Calculated properties

KMg₂Cd₂Bi₃ (space group R3̄m) by r2SCAN meta-GGA (remark: without LO-TO splitting) => maximum zone-center phonon frequency (no LO-TO splitting) 265 cm⁻¹